With HSE06 hybrid DFT, we obtain for FeC$_6$N$_6$H$_4$ (P2$_1$/c) a calculated minimum vertical gap between the valence and conduction bands of 6.17 eV and a calculated electronic band gap E$_g$ with SOC included of 6.14 eV.

Calculations on EuAl$_2$Cl$_8$ (P2/c) with HSE06 hybrid DFT yield a calculated minimum vertical gap between the valence and conduction bands of 4.01 eV.

With HSE06 hybrid DFT, we obtain for Pb(PF6)F (P-1) a calculated minimum vertical gap between the valence and conduction bands of 7.21 eV, a calculated electronic band gap E$_g$ with SOC included of 6.62 eV and a calculated minimum vertical band gap in the presence of SOC of 6.71 eV.

With HSE06 hybrid DFT, we obtain for Rb$_2$Li$_2$SrF$_7$ (C2/m) a calculated minimum vertical gap between the valence and conduction bands of 0.99 eV.